According to r2SCAN+rVV10, Fe3Rh2Sn (P-3m1) has a magnetic moment per formula unit of 10.22 μB.
At the HSE level, VSn4S6Se4 (P3m1) (remark: another spin order may be lower) shows a total magnetic moment per formula unit of 1.00 μB.
According to rev-vdW-DF2, Cd2ZnTe3 (R3m) has a total magnetic moment of 0.00 μB per formula unit.
At the r²SCAN level, HfOsGe (P-62m) shows a total spin moment per formula unit of 0.00 μB.
According to r²SCAN, Hf3NbC2N2 (R-3m) has a net moment per formula unit of 0.00 μB.
At the r2SCAN+rVV10 level, Cs2Pd3Te4 (Fmmm) shows a net magnetic moment of 0.00 μB/formula unit.
According to r²SCAN, NiMn2Te4 (Fd-3m) has a net magnetisation per formula unit of 6.26 Bohr magnetons.
According to HSEsol, TiPd5Si4 (P4/mmm) (remark: another spin order may be lower) has a magnetic moment of 1.17 μB per formula unit.
According to r²SCAN, Sc4ZnS2 (Cmcm) has a net magnetisation per formula unit of 0.00 Bohr magnetons.
At the r²SCAN level, Ni3Ga3Bi (P-3m1) shows a magnetic moment per formula unit of 0.00 μB.
According to revTPSS, AgCrS2 (R3m) (remark: other calculations of this phase find no net moment) has a magnetic moment per formula unit of 3.0 μB.
According to HSE, WFe5Al4 (P4/mmm) (remark: other calculations of this phase find no net moment) has a net moment of 12.81 μB/formula unit.
At the r²SCAN level, Mn2Rh3Si (Cmmm) shows a total spin moment of 9.3 μB per formula unit.
At the r²SCAN level, Mn4FeCl10 (Pnnm) shows a net magnetisation per formula unit of 0.00 Bohr magnetons.
According to optB88-vdW, MnFePd3Co3 (Amm2) (remark: another spin order may be lower) has a total spin moment of 12.21 μB/formula unit.
At the AM05 level, A15 V3Ga (Pm-3n) shows a total spin moment of 0.00 μB/formula unit.
At the r²SCAN level, Sr3PtSn3 (Imm2) shows a magnetic moment of 0.00 μB per formula unit.
At the r²SCAN level, CaAcGe3 (Cmcm) shows a magnetic moment of 0.00 μB/formula unit.
According to r²SCAN, Pd2PtTl3 (Cmmm) has a net magnetic moment of 0.00 μB per formula unit.
According to r2SCAN+rVV10, CsTaS3 (P6_3mc) has a net moment per formula unit of 0.00 μB.
At the r²SCAN level, Sc2InB3 (P-3m1) shows a total magnetic moment of 0.00 μB/formula unit.
According to r2SCAN+rVV10, ThSiF8 (Amm2) has a net magnetic moment of 0.00 μB/formula unit.
According to vdW-DF3-opt2, BiTeI (P3m1) has a total magnetic moment per formula unit of 0.00 μB.
At the HSE06+D3 level, HfSeS (P2_1/m) shows a net moment of 0.00 μB/formula unit.